Computed values

Compound  Space group  Functional  Result
CuHf2As4  P-4m2, No. 115  DFT-r2SCAN  unit cell volume (Z = 1) 127.3 Å³
InThBaP3  Cmcm, No. 63  DFT-r2SCAN  volume of the conventional unit cell 680.4 Å³; number of atoms in the cell 24; volume per atom 28.35 Å³
AuSbS2  C2/m, No. 12  DFT-PBE  unit cell volume (Z = 2) 176.0 Å³
Be2C  Fm-3m  DFT-r2SCAN  conventional cell volume 81.00 Å³; number of formula units Z 4; volume per atom 6.750 Å³
MnF3  C2/c, No. 15  r2SCAN+U  volume of the unit cell (Z = 4) 201.4 Å³; volume per atom 12.59 Å³
K2Mn3(SO4)3(OH)2·2H2O  Cmc21, No. 36  r2SCAN+U  volume of the unit cell 1388 Å³; number of atoms in the cell 120
ordered Sc0.5Al0.5N  I41/amd, No. 141  DFT-PBE  unit-cell volume 162.5 Å³; number of atoms in the cell 16
SnZnLiNaSe4  Pc, No. 7  DFT-PBEsol  cell volume V 426.3 Å³; number of formula units Z 2
FeSrN  P4/nmm, No. 129  DFT-r2SCAN  unit-cell volume 103.7 Å³; number of atoms in the cell 6
KSn3As3  Pnma  DFT-HSE06  conventional cell volume (Z = 4) 872.5 Å³
V4O13P2  P1, No. 1  r2SCAN+U  unit cell volume 201.2 Å³; number of atoms in the cell 19
hexagonal Co2Ge  -  MS1  unit cell volume 66.11 Å³; number of formula units Z 2